| formula | symmetry | functional | net moment [μB per atom] |
|---|---|---|---|
| FeTiSbO6 | #102 | r2SCAN+U | 0.00 |
| In3Al3SiS8 | C2 | r2SCAN+rVV10 | 0.00 |
| BaNiZnF6 | #149 | hybrid DFT (HSE06) | 0.22 |
| L12 NiPt3 | - | DFT (r2SCAN) | 0.00 |